Formula, Symmetry, System, Method, Result
ordered Mg0.5Zn0.5S0.5Se0.5, #186, under 4 GPa, r2SCAN, "lattice thermal conductivity at 300 K, averaged over x, y and z 13.05 W/m·K; phonon thermal conductivity perpendicular to the c-axis at 300 K 14.99 W/m·K; lattice thermal conductivity in the c direction at 300 K 9.173 W/m·K; lattice thermal conductivity (κxx + κyy + κzz)/3 at 300 K with one isotope per element 13.64 W/m·K"
InZrN2, P4/mmm, on the lattice of YZrN2, HSE12, computed E_gap 0.00 eV